Experimentally, ZnSe (F-43m) has a density of 5.27 g/cm³ (300 K) and a = 5.66 Å (cF8). Calculations on zinc-blende ZnSe (F-43m) with DFT (PBEsol) yield a density of 5.371 g/cm³, a mean distance to the nearest neighbour of 2.438 Å, a lattice constant a of 5.631 Å and a shortest distance from Zn to another atom of 2.438 Å.
With r2SCAN meta-GGA, we obtain for YHg (Pm-3m) a density of 9.45 g/cm³, an energy above competing phases of -50 meV/atom, a cohesive energy of 2.88 eV/atom and a states at Fermi level of 0.675 per eV per atom.
With r²SCAN+rVV10, we obtain for 45.7Nb₂O₅-42.5TiO₂-11.8Ga₂O₃ glass (mol%) (remark: a learned potential made the glass) a density of 4.36 g/cm³.
When SeO2 (P42/mbc) is measured, the density is 4.161 g/cm³ (selenolite, tetragonal, 299 K, X-ray diffraction). With r2SCAN meta-GGA, we obtain for α-SeO₂ a density of 4.05 g/cm³, an energy above competing phases of -206 meV/atom and a cohesive energy of 3.44 eV/atom.